{"formula": "La2YCuS5", "sg": "Pnma", "xc": "r2SCAN meta-GGA", "Y-site Vzz [×10²¹ V/m²]": 1.62, "electric field gradient asymmetry η at the yttrium nucleus": 0.32, "Cu-site Vzz [×10²¹ V/m²]": -1.83, "electric field gradient asymmetry η at the copper nucleus": 0.44, "Cu quadrupolar coupling magnitude [MHz]": 9.75, "position of the highest-frequency peak in the copper NQR spectrum [MHz]": 5.03}
{"formula": "NiPtF6", "sg": "R-3", "case": "evaluated at temperature T = 300 K", "xc": "r2SCAN+U", "force from third-order IFCs as % of that from second-order IFCs at classical thermal displacements": 17, "percent 4-phonon contribution to τ⁻¹ of heat-carrying phonons": 7, "coherence contribution to lattice thermal conductivity in percent": 3}
{"formula": "Cu2HgGeSe2S2", "sg": "C2", "case": "H in an interstitial position, at the defect's most favorable μ limit", "xc": "r2SCAN with HSE06 band edges", "ΔEf(q = +1) with the Fermi energy at the VBM [eV]": 0.90, "ΔEf(q = 0) with the Fermi energy at the VBM [eV]": 1.66}
{"formula": "BaAl2GaSi", "sg": "I4mm", "xc": "vdW-DF3-opt2", "volume per atom [Å³ per atom]": 22}
{"formula": "spessartine (Mn3Al2Si3O12)", "xc": "PBE+U", "c33 [GPa]": 272, "c44 [GPa]": 82.1, "c66 [GPa]": 82.1, "experimental value": "C44 = 95.2 GPa (spessartite, garnet, single crystal, 298 K, 95 mol% spessartite)"}
{"formula": "NiGe/c-BN (001) Schottky junction", "xc": "r2SCAN with HSE06 band edges", "remark": "this method failed its lab check", "n-type SBH [eV]": 3.39, "p-type SBH [eV]": 2.39}
{"formula": "vanadium digermanide", "sg": "I4/mmm", "xc": "SevenNet-0 (machine-learned potential)", "lowest optical phonon frequency at Γ (imaginary shown as negative) [cm⁻¹]": 118.3}
{"formula": "ZrO1.875Te0.125", "sg": "P21/c", "case": "configurationally random alloy", "xc": "HSE06 hybrid DFT", "remark": "The cell didn't keep the structure that is given, since its atoms moved up to 1.7 Å from their sites, so its values are those of a distorted form", "computed E_gap [eV]": 3.5}
{"formula": "Sc5CAs2", "sg": "Pbam", "xc": "r2SCAN meta-GGA", "net magnetization [Bohr magnetons per atom]": 0.0}
{"formula": "Mg5Rh4Pd", "sg": "P4/mmm", "xc": "r2SCAN meta-GGA", "volume per atom [Å³ per atom]": 15}
{"formula": "MgIrGa", "sg": "I4mm", "case": "+2% biaxial strain in (001), no Poisson relaxation", "xc": "PET-OMat-S (machine-learned potential)", "strain energy [meV/atom]": 9.331, "mean in-plane stress σ∥ (positive = tensile) [GPa]": 4.684}
{"formula": "Y3Sc4", "sg": "C2/m", "xc": "r2SCAN meta-GGA", "bulk resistivity times mean free path along the axis where the product is largest [×10⁻¹⁶ Ω m²]": 34.0, "spin polarization of the current [%]": -4}
{"formula": "Ag2SnTiTe4", "sg": "Fmm2", "xc": "vdW-DF3-opt2", "remark": "doubtful: it includes the strain energy of another functional's geometry", "formation enthalpy [eV/atom]": -0.2}
{"formula": "Ti3NbV2(PO4)6", "sg": "R3", "xc": "r2SCAN+U", "energy above the ground-state hull [meV/atom]": 23, "ρ [g cm⁻³]": 3.33}
{"formula": "BaCu2Sn2", "sg": "P4/nmm", "xc": "r2SCAN meta-GGA", "density of states at the Fermi level [per eV per atom]": 0.44}
{"formula": "Cmcm InVO4(011) on P63/mmc K3Sb(10-10)", "xc": "r2SCAN+rVV10 with HSE06 band edges", "valence-band offset (film minus the substrate) [eV]": -3.68, "conduction-band offset (film minus the substrate) [eV]": 0.10}